Calculated properties

r2SCAN meta-GGA run on wurtzite-derived orthorhombic ZnSnN2 in Pna21, temperature: 300 finished: maximum directional lattice thermal conductivity at room temperature from the Boltzmann transport equation with r2SCAN = 47.21 W/mK, isotropic average of the lattice thermal conductivity tensor at room temperature without isotopic disorder (phonon Boltzmann equation, r2SCAN meta-GGA) = 53.34 W/mK, four-phonon scattering fraction for heat-carrying modes at room temperature from the Boltzmann transport equation with r2SCAN = 5.6 %, Λ50 at room temperature (phonon BTE, r2SCAN) = 283.5 nm, aa component of the lattice thermal conductivity tensor at room temperature (BTE with r2SCAN force constants) = 45.27 W/mK, b-axis κl at room temperature obtained by solving the BTE with the r²SCAN functional = 44.41 W/mK
r2SCAN+rVV10 with HSE06 band edges run on R-3c InF3(0001) on Pnma SrCaSn(001) finished: ΔEv (film relative to the substrate) = -6.33 eV, ΔEc (film relative to the substrate) = -0.51 eV
r2SCAN+U run on Ni5O8 in R-3m finished: vibrational free energy F_vib at T = 50 K = 81 meV atom⁻¹, vibrational free energy F_vib at T = 100 K = 80 meV atom⁻¹, vibrational free energy F_vib at T = 200 K = 75 meV atom⁻¹, vibrational free energy F_vib at T = 298 K = 64 meV atom⁻¹, vibrational free energy F_vib at T = 600 K = -3 meV atom⁻¹, vibrational free energy F_vib at T = 1000 K = -145 meV atom⁻¹
r2SCAN meta-GGA run on Y3Se2S in P-3m1 finished: E_f = -2.1 eV per atom